DFT results

DySe2Tl (R-3m, No. 166), nitrogen replacing selenium by r2SCAN+rVV10 with HSE06 band edges (remark: 4f levels left out) -> transition level above valence band (0/-1) 0.01 eV, transition level below conduction band (0/-1) 1.69 eV
KLiMgTe2 (P3m1, No. 156) by DFT-r2SCAN -> lowest optical phonon at the zone centre (negative if imaginary) 58.28 cm⁻¹, mean electronic relative permittivity 4.394, long-wavelength refractive index (mean over directions) 2.096, birefringence (extraordinary less ordinary index) -0.062
β-lithium gallate by DFT-HSE06 -> formation energy -2.11 eV/atom
Ga3Mg2Zn3 (Pmmm, No. 47) by DFT-r2SCAN -> unscreened plasma energy of free electrons 9.67 eV, least unscreened plasma energy over polarisations 9.52 eV, lowest plasmon 13.15 eV, plasmonic quality −ε1/ε2 at 633 nm 1.4, sunlight absorbed by an opaque piece 14 %, daylight through a 10 nm film 11 %
Br2I2Th (C2/m, No. 12) by r2SCAN+rVV10 -> mean electron effective mass 4.90 m_e
Bi7O24Ti6Y (P1, No. 1) by DFT-HSE06 -> theoretical least direct gap 3.94 eV, theoretical band gap with spin-orbit coupling 3.25 eV, theoretical least direct gap with spin-orbit coupling 3.54 eV
Al0.59Hf0.41OxNy glass (N/(N+O) = 0.26) by DFT-r2SCAN (remark: a learned potential made the glass) -> static dielectric constant 14.848
AuBiSe2 (R-3m, No. 166) by r2SCAN+rVV10 -> gap slope with pressure 143 meV/GPa, theoretical gap slope with log volume -5.00 eV, theoretical least direct gap slope with log volume -3.78 eV, hydrostatic bulk modulus 34.9 GPa
Ag2S4SiSr (I222, No. 23) by r2SCAN+rVV10 -> formation energy -1.02 eV/atom
AgBa2Sn3 (Fmmm, No. 69) by DFT-r2SCAN -> interband ε2 (0.5 eV) 21, interband ε2 (0.75 eV) 18, interband ε2 (1 eV) 18, interband ε2 (1.25 eV) 13, interband ε2 (1.5 eV) 19, interband ε2 (2 eV) 19
CaO6PdPt2 (Cmmm, No. 65) by DFT-r2SCAN -> highest polar longitudinal frequency 684 cm-1
BiInPd2Zr2 (I-42d, No. 122), holes by r2SCAN+SOC (remark: The undoped crystal's own electrons and holes change the coefficient by 10 μV/K or more up to 10¹⁹ per cm³ at 600 K and up to 10²⁰ at 900 K, and the second set's often at heavier doping and lower temperature too. Those values, of which some even have their sign reversed, hang on the gap, and on giving electrons and holes the same relaxation time. HSE06 gives these bands a gap of 0.56 eV) -> Seebeck coefficient at 900 K (doping 1e+18 per cm³) -110 μV/K, Seebeck coefficient at 900 K (doping 1e+19 per cm³) -15 μV/K, Seebeck coefficient at 900 K (doping 1e+20 per cm³) 297 μV/K, Seebeck coefficient at 900 K (doping 1e+21 per cm³) 161 μV/K
In5Nb4Pt2 (P2/m, No. 10) by MS0 (remark: doubtful: it includes the strain energy of another functional's geometry) -> formation energy -0.27 eV/atom
CaLaPd2Al4 (Amm2) by DFT-r2SCAN -> interband ε2 (3 eV) 10, interband ε2 (5 eV) 6.3
NaTiNbSe4 (Cm) by DFT-r2SCAN -> mean Bader basin volume (Na) 9.8 Å³, mean Bader basin volume (Ti) 10.1 Å³, mean Bader basin volume (Nb) 14.0 Å³, mean Bader basin volume (Se) 32.6 Å³
Cu3GaIn2O6 (P63/mcm, No. 193), temperature: 300, grain: 50, mass of: Ga, mass: 114.8 by Boltzmann equation in r2SCAN+U, with Ga's mass set to 114.8 -> share of the lattice thermal conductivity that is tunnelling between modes at 300 K by the Boltzmann equation in r2SCAN+U, with one element's mass changed 3.22 %, share of the heat-carrying phonons' scattering that is by four-phonon collisions at 300 K by the Boltzmann equation in r2SCAN+U, with one element's mass changed 16.1 %, free path beyond which half of the heat is carried at 300 K by the Boltzmann equation in r2SCAN+U, with one element's mass changed 130.0 nm, lattice thermal conductivity along a at 300 K by the Boltzmann equation in r2SCAN+U, with one element's mass changed 16.71 W/(m K), lattice thermal conductivity along b at 300 K by the Boltzmann equation in r2SCAN+U, with one element's mass changed 16.71 W/(m K), lattice thermal conductivity along c at 300 K by the Boltzmann equation in r2SCAN+U, with one element's mass changed 14.60 W/(m K)